crystal; symmetry; functional; cell volume V (20 atoms) [Å³]
InScBaSi2; Cmmm, No. 65; PBE; 504.4